Calculated properties

Task: estimate the optB88-vdW result for Mg$_{4}$SnTe$_{5}$ (space group Immm).
Answer: volume of the conventional unit cell (Z = 2) 572.2 Å³

Q: What does r2SCAN meta-GGA give for PbZnTe$_{2}$ (space group P3m1)?
A: The volume of the conventional unit cell (Z = 2) is 291.1 Å³ and the volume per atom is 36.39 Å³.

Q: What does r2SCAN meta-GGA give for LaNi2 (space group Cmmm)?
A: The volume of the conventional unit cell is 342.9 Å³, the number of atoms in the cell is 18 and the volume per atom is 19.05 Å³.

Q: What does HSEsol give for HfZr$_{2}$Pd$_{4}$Ge$_{2}$Si$_{2}$ (space group Immm)?
A: The volume of the conventional unit cell (Z = 2) is 351.9 Å³.

Q: What does rVV10 give for CrTe$_{5}$ (space group Cmcm)?
A: The volume of the conventional unit cell (24 atoms) is 765.8 Å³ and the volume per atom is 31.91 Å³.

Q: What does rMS-RPBEl give for Ga6AsSb5 (space group Pmm2)?
A: The volume of the conventional unit cell is 342.3 Å³, the number of formula units Z is 1 and the volume per atom is 28.52 Å³.

Task: estimate the r2SCAN meta-GGA result for Ta$_{3}$C$_{2}$N (space group R32).
Answer: volume of the conventional unit cell (hexagonal axes, 18 atoms) 202.0 Å³ and volume per atom 11.22 Å³

Task: estimate the r²SCAN+rVV10 result for chalcopyrite MgSnAs2 (space group I-42d).
Answer: volume of the conventional unit cell (16 atoms) 437.1 Å³

Q: What does PET-OMat-S (machine-learned potential) give for Ba$_{2}$GeS$_{4}$ (space group P2$_{1}$/m)?
A: The volume of the conventional unit cell is 405.2 Å³ and the number of atoms in the cell is 14.

Q: What does r²SCAN+rVV10 give for BrCl$_{6}$ (space group P622)?
A: The volume of the conventional unit cell (14 atoms) is 478.8 Å³.

Task: estimate the r2SCAN meta-GGA result for Cu$_{2}$CdHfSe$_{4}$ (space group I$\bar{4}$2m).
Answer: volume of the conventional unit cell (Z = 2) 389.6 Å³ and volume per atom 24.35 Å³

Q: What does r2SCAN meta-GGA give for HgGa$_{2}$GeP$_{4}$ (space group I$\bar{4}$)?
A: The volume of the conventional unit cell (16 atoms) is 340.2 Å³ and the volume per atom is 21.26 Å³.

Q: What does r²SCAN+rVV10 give for TlVCl$_{3}$ (space group Pnma)?
A: The volume of the conventional unit cell is 481.8 Å³ and the number of atoms in the cell is 20.

Task: estimate the PET-OMAD-S (machine-learned potential) result for Cd$_{2}$Sn$_{2}$S$_{3}$Se (space group R3m).
Answer: volume of the conventional unit cell (hexagonal axes, 24 atoms) 533.9 Å³

Q: What does r²SCAN+rVV10 give for Ag$_{2}$W$_{2}$O$_{7}$ (space group P$\bar{1}$)?
A: The volume of the conventional unit cell (Z = 2) is 292.6 Å³.

Q: What does r2SCAN meta-GGA give for HgMg$_{3}$Se$_{4}$ (space group P$\bar{4}$3m)?
A: The volume of the conventional unit cell (8 atoms) is 216.3 Å³.

Q: What does r2SCAN meta-GGA give for Mg$_{2}$SnZnO$_{4}$ (space group Cmmm)?
A: The volume of the conventional unit cell (Z = 2) is 182.4 Å³.

Task: estimate the r2SCAN meta-GGA result for GeSiCSn (space group P3m1).
Answer: volume of the conventional unit cell (Z = 2) 144.7 Å³

Task: estimate the vdW-DF3-opt2 result for BaSrMgP$_{2}$ (space group Cm).
Answer: volume of the conventional unit cell 566.8 Å³ and number of atoms in the cell 20

Q: What does r2SCAN meta-GGA give for Sc$_{2}$TiSi (space group P4/nmm)?
A: The volume of the conventional unit cell (8 atoms) is 162.1 Å³.

Q: What does r²SCAN+rVV10 give for C18S2F10 (space group P-1)?
A: The volume of the conventional unit cell is 708.0 Å³ and the number of atoms in the cell is 60.

Task: estimate the r²SCAN+rVV10 result for KNbO$_{2}$ (space group P6$_{3}$/mmc).
Answer: volume of the conventional unit cell (Z = 2) 100.0 Å³

Q: What does r2SCAN meta-GGA give for LaGaGe (space group P3m1)?
A: The volume of the conventional unit cell (3 atoms) is 71.22 Å³.

Task: estimate the DFT-LDA result for Sr$_{2}$TaSnO$_{6}$ (space group P4/mmm).
Answer: volume of the conventional unit cell 132.5 Å³ and number of formula units Z 1

Q: What does r2SCAN meta-GGA give for NbMn$_{3}$C (space group P4/nmm)?
A: The volume of the conventional unit cell (10 atoms) is 131.3 Å³.

Q: What does r2SCAN meta-GGA give for CaY2HfSe6 (space group C2)?
A: The volume of the conventional unit cell (Z = 2) is 572.8 Å³.

Q: What does r2SCAN meta-GGA give for Ca$_{2}$CoO$_{3}$ (space group P$\bar{3}$m1)?
A: The volume of the conventional unit cell (6 atoms) is 72.15 Å³.

Task: estimate the DFT (PBEsol) result for RuCo$_{2}$IrSi$_{8}$ (space group Cmmm).
Answer: volume of the conventional unit cell 328.2 Å³ and number of formula units Z 2

Q: What does PET-OMAD-S (machine-learned potential) give for Zr$_{4}$BTe$_{4}$ (space group C2/m)?
A: The volume of the conventional unit cell (18 atoms) is 419.7 Å³ and the volume per atom is 23.32 Å³.

Q: What does PBE0 give for CuMn$_{2}$Sn$_{2}$O$_{6}$(OH)$_{4}$ (space group P2$_{1}$/c)?
A: The volume of the conventional unit cell is 348.8 Å³ and the number of atoms in the cell is 38.

Task: estimate the PBE+D3(BJ) result for MgZnCl$_{4}$ (space group C2/m).
Answer: volume of the conventional unit cell 259.6 Å³ and number of formula units Z 2

Task: estimate the r²SCAN+rVV10 result for Rh$_{2}$RuTe$_{6}$ (space group Pnma).
Answer: volume of the conventional unit cell (36 atoms) 844.9 Å³